Compound & Space group & Functional & Result \\
\hline
HfZrNi intermetallic & Fddd & r²SCAN & field gradient Vzz (Hf) -13.8 ×10²¹ V/m²; field gradient's asymmetry (Hf) 0.15; quadrupole coupling size (Hf) 1127 MHz; highest NQR line (Hf) 241 MHz; field gradient Vzz (Zr) -12.1 ×10²¹ V/m²; field gradient's asymmetry (Zr) 0.48 \\
La$_{2}$IrAu intermetallic & R-3m & r²SCAN & unscreened plasma energy of free electrons 3.44 eV; least unscreened plasma energy over polarisations 3.30 eV; lowest plasmon 11.16 eV; plasmonic quality −ε1/ε2 at 633 nm 0.48; sunlight absorbed by an opaque piece 46 %; daylight through a 10 nm film 38 % \\